Simulation summary

At the Stillinger-Weber (force field) level, CdZn$_5$S$_4$Se$_2$ (P3m1) shows a wavenumber of the lowest-lying optical phonon at the Brillouin zone centre (negative if imaginary) of 39.56 cm⁻¹.